[DFT-r2SCAN] TiV₂N (C222₁, orthorhombic): magnetic moment = 0.00 μB/atom
[rMS-RPBEl] ScTi₃Bi₂P₂ (P6̄m2, hexagonal), P3m1 ordering, 28% unlike pairs: computed band-gap energy = 0.00 eV
[DFT-r2SCAN] Ca₂Pt₃AuGe₄ (P4̄m2, tetragonal): mean Bader charge on calcium atoms = 1.46 e, mean Bader charge on platinum atoms = -1.16 e, mean Bader charge on gold atoms = -0.69 e, mean Bader charge on germanium atoms = 0.31 e
[r2SCAN+rVV10] B20 PdGa (110)/rhombohedral arsenic (0001): work of separation = 1.09 J/m², minimum interfacial distance = 2.43 Å, contact potential across the interface = 0.158 eV
[DFT-PBEsol] Y₂CrN (R3̄m, rhombohedral), (0001) biaxial strain, ε_∥ = +3%, ε_⊥ = 0: lowest optical-branch frequency at the BZ center (negative for an imaginary mode) = 98.68 cm-1
[DFT-r2SCAN] KScHBP₂O₉ (P1̄, triclinic): electron polaron coupling constant α = 13.9, Fröhlich coupling constant α for holes = 8.83, effective longitudinal optical phonon frequency = 73 meV
[r2SCANh] Ge₄S₃Se (P4/mmm, tetragonal): computed band-gap energy = 0.19 eV
[DFT-r2SCAN] Li₂HgPb (P4/mmm, tetragonal): shortest Li–Hg bond length = 2.87 Å, shortest Li–Pb bond length = 3.06 Å
[DFT-r2SCAN] Sc4W2Ga3C3 (C2/c): principal component of the electric field gradient at the tungsten site = 12.4 ×10²¹ V/m², W quadrupolar asymmetry parameter η_Q = 0.60
[HSE06 + spin-orbit coupling] Cd₄Al₆O₁₂S (I4̄3m, cubic), electrons as charge carriers: S at carrier concentration 1e+18 cm⁻³ and T = 900 K = -521 μV K⁻¹, S at carrier concentration 1e+19 cm⁻³ and T = 900 K = -324 μV K⁻¹, S at carrier concentration 1e+20 cm⁻³ and T = 900 K = -145 μV K⁻¹
[r2SCAN+rVV10, from the optical spectrum] Y₄S₅ (I4/m, tetragonal): ħω_p (Drude) = 4.07 eV
[r2SCAN+rVV10] La₃AlVSe₇ (P6₃, hexagonal), at a temperature of 600 K: phonon thermal conductivity (κ_ph) = 0.80 W m-1 K-1, lattice contribution to thermal conductivity in the isotopically pure limit = 0.80 W m-1 K-1, lattice thermal conductivity at a grain size of 100 nm = 0.70 W m-1 K-1, lattice heat diffusivity = 0.50 mm²/s, C_V = 1.60 MJ/(m³ K), mode-heat-capacity-weighted average anharmonic linewidth as a percentage of frequency = 3.0
[DFT-r2SCAN] CaAl₂SiO₆ (P1, triclinic): mean atomic volume = 10.5 Å³ per atom
[DFT-r2SCAN] NdSeF (P4/nmm, tetragonal), at a temperature of 600 K: frequency at 50% cumulative lattice thermal conductivity for 100 nm grains = 76 cm-1, frequency at 90% cumulative lattice thermal conductivity for 100 nm grains = 176 cm-1
[HSE06+D3] B19 TiPd (Pmma, orthorhombic): enthalpy of formation = -0.61 eV per atom
[r2SCAN with HSE06 band edges] cadmium pyroborate (P1̄, triclinic), O self-interstitial, Δμ at the growth limit of lowest defect ΔH_f: E_f(q = +1, E_F = E_VBM) = 1.65 eV, E_f(q = 0, E_F = E_VBM) = 2.59 eV, E_f(q = -1, E_F = E_VBM) = 4.54 eV, E_f(q = -2, E_F = E_VBM) = 6.49 eV
[LAK] Sc2O2S (P-3m1), -3% uniaxial strain along [0001]: strain energy = 7.892 meV/atom, uniaxial stress (+ tensile, − compressive) = -6.241 GPa
[r2SCAN+rVV10] NpSn₂S₄ (Cmmm, orthorhombic): enthalpy of formation = -1.00 eV per atom
[DFT-PBEsol] SrCaZnAs2 (Cmc21), +1.6% biaxial strain in the (100) plane: mean atomic volume = 24.9 Å³ per atom
[HSE06 + spin-orbit coupling] interface of In₀.₁₈₇₅Al₀.₁₂₅Ga₀.₆₈₇₅As₀.₁₈₇₅P₀.₈₁₂₅ with Al₀.₄₃₇₅Ga₀.₅₆₂₅As₀.₈₁₂₅P₀.₁₈₇₅, coherently strained to (001)-oriented GaAs: CBM of the second layer relative to the first layer = 0.0464 eV, VBM of the first layer relative to the second layer = -0.0503 eV, computed E_g(first layer) = 1.91 eV, computed E_g(second layer) = 1.91 eV
[DFT-r2SCAN] Mg₂Zn₃SeS₄ (I4̄m2, tetragonal), at a temperature of 300 K: lattice contribution to the thermal conductivity along a within one grain of size 100 nm = 8.1 W m-1 K-1, intragranular κ_lat along the b axis (grain size 100 nm) = 8.1 W m-1 K-1, intragranular κ_lat along the c axis (grain size 100 nm) = 3.3 W m-1 K-1
[r2SCAN+rVV10] Li2In2SiSe6 (Cc): enthalpy of formation = -0.89 eV per atom
[r2SCAN with HSE06 band edges] Cu₂CdSiTeSe₃ (Cm, monoclinic), Si-site Al: no. of unpaired e⁻ (charge 0) = 1, no. of unpaired e⁻ (charge -1) = 0.00
[DFT-HSE06] strontium trisulfide (P4̄2₁m, tetragonal): electronic part of the relative permittivity (ε_el) = 5.38, real part of the refractive index = 2.32, birefringence magnitude = 0.145, R (below E_g) = 0.158, α_e = 12.8 Å³ per formula unit